- orthorhombic CoTbSi (Pnma): DFT (r2SCAN) (remark: The state that began with all its spins parallel has moments of quite other sizes, and lies 35 meV per spin above this order in r2SCAN, which is far less than in the model. So its spins don't follow the model, and none of these values can be relied on) Neel temperature without 4f moments 256 K, mean field temperature without 4f moments 331 K, Curie Weiss temperature without 4f moments -292 K, magnon bandwidth 357 meV, fastest magnon speed 100 km/s